Calculated properties

Formula; Space group; System; Theory; Remark; Result
orthorhombic Ba3HfF10; Cmcm; O_F defect, 8g site at (0.16, 0.6, 0.25); r2SCAN with HSE06 band edges; -; "unpaired electron count at charge +3 0.00; unpaired electron count at charge +2 1; unpaired electron count at charge +1 0.00; unpaired electron count at charge 0 1; unpaired electron count at charge -1 0.00"
trigonal SrCa2O3; P-3m1; Ca_Sr defect, at the defect's most favorable μ limit; r2SCAN with HSE06 band edges; -; formation energy E_f of the defect with charge 0 for a Fermi level at the top of the valence band -0.03 eV
monoclinic Cu4Au3Ga2; C2/m; -; r2SCAN; -; "Cu 3d contribution to N(EF) in states per eV per Cu atom 0.093; Au 5d contribution to N(EF) in states per eV per Au atom 0.081; Ga 4s contribution to N(EF) in states per eV per Ga atom 0.095; Ga 4p contribution to N(EF) in states per eV per Ga atom 0.36"
orthorhombic Sr2ZnS3; Pnma; Fe_Zn defect, at the defect's most favorable μ limit; r2SCAN with HSE06 band edges; -; defect formation energy with EF halfway between the VBM and CBM 0.01 eV
hexagonal Ca2ZnSn3; P6_3/mmc; -; r2SCAN; -; "ε2 at 3 eV excluding the intraband (Drude) term 21; ε2 at 5 eV excluding the intraband (Drude) term 6.3"
tetragonal La2MoO6; I-42m; -; r2SCAN; signs depend on the cell's orientation; second harmonic generation (SHG) coefficient d14 -0.61 pm/V
NaTbSnCl6; P-31c; -; r2SCAN+rVV10; -; "in-plane (ab) hole effective mass 0.75 m_0; hole effective mass along the c axis 0.73 m_0"
trigonal Zr3IBr7; P3m1; -; r2SCAN+rVV10 shifted to the HSE06 gap; -; "calculated absorption onset energy minus bandgap 0.18 eV; optical absorption edge at 10 μm⁻¹ (direct transitions only) 2.73 eV; α_direct at λ = 589 nm 4.5 per μm; ideal PCE at 0.5 μm absorber thickness (direct transitions only) 25.4 %"
hexagonal CsPuO2(CO3); P6_3/mmc; -; r2SCAN+U; -; "number of 2p electrons per carbon atom in filled states 1.4; VBM-referenced center of mass of the occupied C 2p partial DOS -6.69 eV; number of 2p electrons per oxygen atom in filled states 4.5; VBM-referenced center of mass of the occupied O 2p partial DOS -3.42 eV"
cubic NiO; Fm-3m; start: HSE06; spin-polarised G0W0 from HSE06 (with r2SCAN+U's spin-orbit coupling added); -; "SOC-corrected G₀W₀ bandgap (HSE06 starting point) 5.00 eV; conduction-band-edge exchange splitting ΔEex (G₀W₀/HSE06 + SOC) 0.00 eV; E(lowest empty d) − E_CBM (G₀W₀/HSE06 + SOC) 0.55 eV"
RhPSe; Pmn21; -; r2SCAN; -; mean atomic volume 17.0 Å³/atom
ZrIrBi; F-43m; -; r2SCAN; -; "electron DOS mass mde 0.093 m_0; CB effective density of states at 300 K 7.1e+17 cm^-3; E_CB2 − E_CB1 2.38 eV; hole mass 0.55 m_0; mh* (DOS) 1.8 m_0; effective density of states in the valence band at 300 K 5.8e+19 cm^-3"